[r2SCAN meta-GGA] HfTi4N5 (R-3m): volume of the conventional unit cell (hexagonal axes) = 299.1 Å³, number of formula units Z = 3, volume per atom = 9.970 Å³